Computed values

When Hf3GeB4 (P-6m2) is calculated with DFT (PBE), the total spin moment is 0.00 μB/formula unit.
We ran SOGGA on HgMnSeTe (P3m1) (remark: another spin order may be lower) and found that its total spin moment is 4.93 μB/formula unit.
We ran r2SCAN+U+rVV10 on Sr2MnO3Br (P4/nmm) and found that its total magnetization is 4.00 μB per formula unit.
We ran rev-vdW-DF2 on (NO2)SbF6 (Cmmm) and found that its total spin moment per formula unit is 0.00 μB.
When NaGdOs3Si3 (P4/nmm) is calculated with BEEF-vdW (remark: the magnetic order is undecided), the magnetic moment is 0.00 μB per formula unit.
When MnTe2 (Fd-3m) is calculated with DFT (PBE), the total magnetic moment is 2.97 μB/formula unit.
We ran r2SCAN+rVV10 on Tl2ZnSnS4 (I-42m) and found that its net moment per formula unit is 0.00 μB.
When La2FeScO6 (P4/mmm) is calculated with HSE06 hybrid DFT (remark: another spin order may be lower), the net moment is 3.0 μB/formula unit.
When Sr2MnNbO6 (C2/m) is calculated with r2SCAN meta-GGA, the magnetic moment is 0.00 μB per formula unit.
We ran r2SCAN+rVV10 on CuNi(CN)4 (Cmcm) and found that its magnetic moment per formula unit is 0.00 μB.
When Li3Cr2PuS6 (C2/m) is calculated with r2SCAN meta-GGA, the total spin moment per formula unit is 11.00 μB.
When TlScSe2 (P6_3/mmc) is calculated with r2SCAN meta-GGA, the net moment per formula unit is 0.00 μB.